First-principles data

Formula; Symmetry; Theory; Result
UInI₆; C2/m; r2SCAN+rVV10; "NN In–I separation 2.95 Å; NN U–I separation 3.03 Å"
HgMg₂Ge; Fm-3m; DFT (r2SCAN); "NN Mg–Ge separation 2.96 Å; NN Mg–Hg separation 2.96 Å"
NpKF₅; C2/c; r2SCAN+U; "NN Np–F separation 2.11 Å; NN K–F separation 2.59 Å"
MnTlFrCl₄; P2₁/m; r2SCAN+U+rVV10; "NN Mn–Cl separation 2.33 Å; NN Tl–Cl separation 3.12 Å; NN Fr–Cl separation 3.45 Å"
BaSrPd2Zn2; P-3m1; DFT (r2SCAN); "NN Pd–Zn separation 2.56 Å; NN Sr–Zn separation 3.30 Å; NN Ba–Pd separation 3.47 Å"
PdRuTi₂; P4/mmm; DFT (r2SCAN); "NN Ti–Pd separation 2.69 Å; NN Ti–Ru separation 2.69 Å"
TcLi₇O₆; R3; DFT (r2SCAN); "NN Li–O separation 1.86 Å; NN Tc–O separation 1.96 Å"
Tb₂PmTl₃S₆; C2/m; r2SCAN+rVV10; "NN Tb–S separation 2.76 Å; NN Pm–S separation 2.81 Å; NN Tl–S separation 3.19 Å"
AgPtY₂; P2₁/m; DFT (r2SCAN); "NN Pt–Ag separation 2.93 Å; NN Y–Pt separation 2.96 Å"
Pt₂Pd₈Ni; C2/m; DFT (r2SCAN); "NN Ni–Pd separation 2.68 Å; Pd–Pd nearest-neighbor distance 2.69 Å; Pt–Pt nearest-neighbor distance 2.74 Å"
Pd₁₄VTi; P4/mmm; DFT (r2SCAN); "Pd–Pd nearest-neighbor distance 2.71 Å; NN Ti–Pd separation 2.71 Å; NN V–Pd separation 2.71 Å"
europium titanium oxide; Pm-3m; DFT (r2SCAN); "NN Ti–O separation 1.95 Å; NN Eu–O separation 2.76 Å"